- Mo4 O15 Y2 (P2_1/c): AMSET without the carriers' screening of phonons (r²SCAN's bands fitted to HSE06's, with spin-orbit coupling) mobility of electrons at 900 K by AMSET 0.0 cm²/(V s), peak power factor with electrons at 900 K by AMSET 0.1 μW/(cm K²), Seebeck coefficient with 10¹⁹ electrons per cm³ at 900 K by AMSET -534 μV/K, peak figure of merit with electrons at 900 K for an assumed lattice 0.01, mobility of electrons at 900 K by AMSET along the second-best axis 0.0 cm²/(V s), rate at which polar phonons scatter electrons in the pure crystal at 900 K 1512.5 per ps